First-principles data

[DFT-HSE06] monoclinic BiIn2LaSe4 (P2/m), biaxial ε_∥ = -1.2%, (010) plane: optical transition energy (median) = 3.185 eV
[r2SCAN+U+rVV10] rhombohedral Mn3Tl2CsCl9 (R-3m): mean Cs Bader volume = 34.2 Å3, mean Tl Bader volume = 32.5 Å3, mean Mn Bader volume = 10.8 Å3, mean Cl Bader volume = 28.6 Å3
[DFT-r2SCAN] tetragonal Cu2YLaO2Te2 (P4mm): Δa/a (%) per 1% ΔV/V = 0.24, per cent change in c-axis length for a unit-cell volume change of 1 per cent = 0.52
[DFT-r2SCAN] MgAgGa2 (P4/mmm) (remark: metallic, and in good metals electrons carry most of the heat): B/G ratio = 4.26, speed of longitudinal sound waves = 3.77 km s⁻¹, transverse wave speed c_T = 1.59 km s⁻¹, average sound velocity = 1.80 km s⁻¹, Debye temperature = 207 K, lower limit of lattice thermal conductivity = 0.58 W m⁻¹ K⁻¹